First-principles data

## Rh₄La₆Ca (space group #1)
r²SCAN results
EFG V_zz (Ca): -3.25 ×10²¹ V/m²
Ca-site field-gradient asymmetry parameter: 0.61
magnitude of the Ca quadrupole coupling constant: 3.21 MHz
position of the highest-frequency peak in the calcium NQR spectrum: 0.661 MHz

## ZnCa₂Sr (space group #71)
r²SCAN results
EFG V_zz (Sr): -3.57 ×10²¹ V/m²
Sr-site field-gradient asymmetry parameter: 0.18
magnitude of the Sr quadrupole coupling constant: 26.4 MHz
position of the highest-frequency peak in the strontium NQR spectrum: 4.38 MHz
EFG V_zz (Ca): 1.43 ×10²¹ V/m²
Ca-site field-gradient asymmetry parameter: 0.14